Calculated properties

| Crystal | Space group | Case | Theory | Calculated band gap Eg [eV] |
|---|---|---|---|---|
| C4H4ON2S | P-1 | - | HSE | 3.99 |
| tetragonal RhAg₄ | I4/m | -1.2% axial strain in the [001] direction | MS0 | 0.00 |
| cubic Sr₃LaBi₃ | P2₁3 | - | r2SCAN+rVV10 | 0.96 |
| hexagonal ordered W₀.₈₇₅Mo₀.₁₂₅Se₂ | P6̄m2 | - | HSE | 1.50 |